First-principles data

Sc3RhIn2Al3 (P-62m)
functional: r²SCAN
enthalpy of formation: -0.68 eV per atom

AgIrF6 (silver iridium fluoride) (No. 12)
functional: r²SCAN
enthalpy of formation: -1.59 eV per atom

Fe7BF24 (No. 1)
functional: r2SCAN+U
enthalpy of formation: -2.63 eV per atom

La-Ag-In compound LaAgIn3 (No. 107)
functional: HSE
remark: doubtful: it includes the strain energy of another functional's geometry
enthalpy of formation: -0.46 eV per atom

Mg2GeO4 (No. 164)
functional: r2SCAN-L
enthalpy of formation: -2.42 eV per atom

Ta3Te4 (tantalum telluride) (No. 176)
functional: HSE
enthalpy of formation: -0.43 eV per atom

Hf3N (hafnium nitride) (No. 182)
functional: SevenNet-l3i5 (machine-learned potential)
enthalpy of formation: -1.01 eV per atom

Re2P (rhenium phosphide) (No. 62)
functional: r2SCAN+D4
enthalpy of formation: -0.34 eV per atom